First-principles data

Q: What does PET-OMAD-S (machine-learned potential) give for TaW [No. 65]?
A: The conventional cell volume is 66.13 Å³, the number of formula units Z is 2 and the volume per atom is 16.53 Å³.

Task: estimate the r2SCAN-L result for CoPtGeSi$_{3}$ [No. 160].
Answer: conventional cell volume (hexagonal axes) 268.1 Å³ and number of formula units Z 3

Q: What does r2SCAN+D3(BJ) give for TiIrAuCu [Pmmm]?
A: The volume of the conventional unit cell is 57.14 Å³, the number of formula units Z is 1 and the volume per atom is 14.29 Å³.

Q: What does DFT-r2SCAN give for PbBAsO$_{5}$ [No. 144]?
A: The unit-cell volume (Z = 3) is 307.4 Å³.

Task: estimate the DFT (LDA) result for ordered Hf$_{0.5}$Zr$_{0.5}$O$_{2}$ [No. 115].
Answer: unit cell volume (6 atoms) 64.26 Å³

Task: estimate the DFT-r2SCAN result for InBiSb [P63/mmc].
Answer: cell volume (Z = 2) 177.9 Å³

Q: What does r2SCAN+rVV10 give for RbCoGe2O6 [R3]?
A: The unit cell volume (hexagonal axes, Z = 3) is 421.5 Å³.

Task: estimate the r2SCAN+rVV10 result for Ni2AsTe2 [P63/mmc].
Answer: unit cell volume (10 atoms) 199.0 Å³

Task: estimate the r2SCAN+rVV10 result for GeSe [Cmcm].
Answer: volume of the conventional unit cell 209.9 Å³ and number of formula units Z 4

Q: What does DFT-HSE06 give for In$_{2}$AgAu$_{3}$Sn$_{3}$ [No. 156]?
A: The volume of the conventional unit cell is 213.2 Å³ and the number of atoms in the cell is 9.

Q: What does DFT-r2SCAN give for Y$_{2}$Ti$_{2}$Si$_{3}$ [No. 199]?
A: The cell volume V (Z = 4) is 533.4 Å³ and the volume per atom is 19.05 Å³.

Q: What does r2SCAN+rVV10 give for Nb$_{6}$PdZn [No. 200]?
A: The volume of the conventional unit cell is 136.4 Å³ and the number of atoms in the cell is 8.

Task: estimate the DFT-PBE result for Mn8Fe7Ni [Pm-3m].
Answer: cell volume (Z = 1) 180.2 Å³ and volume per atom 11.26 Å³

Task: estimate the DFT-r2SCAN result for BaTiO3 [Amm2].
Answer: unit cell volume (10 atoms) 130.2 Å³

Q: What does PET-MAD-S 1.6 (machine-learned potential) give for BaLaAlS$_{4}$ [No. 11]?
A: The cell volume V is 366.3 Å³ and the number of formula units Z is 2.

Task: estimate the DFT-r2SCAN result for BaRhGa2 [Pmmn].
Answer: unit cell volume 189.2 Å³ and number of formula units Z 2

Q: What does DFT-PBEsol give for Ag$_{2}$MnGaSe$_{4}$ [No. 39]?
A: The cell volume is 772.6 Å³ and the number of atoms in the cell is 32.

Task: estimate the r2SCAN+U+rVV10 result for MnInBr$_{2}$Cl [No. 11].
Answer: unit cell volume 292.8 Å³ and number of atoms in the cell 10

Q: What does DFT-HSE06 give for Mg$_{2}$ZrCu [No. 139]?
A: The unit cell volume (16 atoms) is 307.9 Å³.

Q: What does r2SCAN+U+rVV10 give for Cu$_{3}$ScO$_{6}$ [No. 12]?
A: The volume of the conventional unit cell (Z = 4) is 437.6 Å³ and the volume per atom is 10.94 Å³.

Q: What does DFT-r2SCAN give for Bi2ScO4F [C2/m]?
A: The volume of the unit cell (Z = 2) is 218.8 Å³ and the volume per atom is 13.67 Å³.

Q: What does r2SCAN+SOC give for Sc$_{3}$Ga [No. 221]?
A: The conventional cell volume is 83.79 Å³, the number of formula units Z is 1 and the volume per atom is 20.95 Å³.

Q: What does DFT-PBEsol give for MgLuNi$_{2}$P$_{2}$ [No. 164]?
A: The unit cell volume is 89.57 Å³ and the number of formula units Z is 1.

Task: estimate the DFT-HSE06 result for Ti$_{2}$Te [No. 194].
Answer: unit cell volume (6 atoms) 118.2 Å³